## Li4Ba3N (space group P63/m)
r2SCAN meta-GGA results
magnetization M: 0.0 μB per atom

## CsLu2O4Rb (space group P6_3/mmc)
HSE06 hybrid DFT results
magnetization M: 0.0 μB per atom

## BaCuErS3 (space group Cmcm)
r2SCAN meta-GGA results
remark: 4f moments left out
magnetization M: 0.0 μB per atom

## BaCl5LiRb2 (space group I4/mcm)
DFT (PBE) results
magnetization M: 0.0 μB per atom

## Ba2Br2Cu4O5 (space group I4/m)
r2SCAN+rVV10 results
magnetization M: 0.0 μB per atom

## PbSr (space group Cmcm)
DFT (PBE) results
magnetization M: 0.0 μB per atom

## OsSeSn (space group Pmn2_1)
r2SCAN+rVV10 results
magnetization M: 0.0 μB per atom

## SrSbS2I (space group P212121)
r2SCAN+rVV10 results
magnetization M: 0.0 μB per atom

## Cl2MgO4 (space group P2_1/m)
r2SCAN+rVV10 results
magnetization M: 0.0 μB per atom

## FeKO2 (space group P3_121)
r2SCAN+U results
magnetization M: 0.0 μB per atom

## CSm3Zn (space group Pm-3m)
r2SCAN meta-GGA results
remark: 4f moments left out
magnetization M: 0.1 μB per atom

## Br4HgRb2 (space group Pbam)
r2SCAN+rVV10 results
magnetization M: 0.0 μB per atom

## Ca3K9Rh4Si4 (space group P4/mmm)
r2SCAN meta-GGA results
magnetization M: 0.0 μB per atom

## Fe4Rh3Ru (space group Im-3m)
r2SCAN meta-GGA results
magnetization M: 2.3 μB per atom

## Fe3O(TeO3)3Cl (space group P21/c)
r2SCAN+U results
magnetization M: 0.0 μB per atom

## Y2CS (space group R-3m)
r2SCAN meta-GGA results
magnetization M: 0.0 μB per atom

## Fr4CdP2 (space group P63/mmc)
r2SCAN+rVV10 results
magnetization M: 0.0 μB per atom

## BrInO3Te (space group P2_1/c)
r2SCAN+rVV10 results
magnetization M: 0.0 μB per atom

## HfSnTe4 (space group Cmc21)
HSE06+D3 results
magnetization M: 0.0 μB per atom

## BiHfKS4 (space group Pmma)
r2SCAN+rVV10 results
magnetization M: 0.0 μB per atom

## O3SbY (space group R-3)
r2SCAN+U results
magnetization M: 0.0 μB per atom

## PtTe (space group R-3m)
optB86b-vdW results
magnetization M: 0.0 μB per atom

## CeO4P (space group I4_1/a)
r2SCAN meta-GGA results
remark: the magnetic order is undecided
magnetization M: 0.2 μB per atom

## B2O7Zn4 (space group P1)
r2SCAN meta-GGA results
magnetization M: 0.0 μB per atom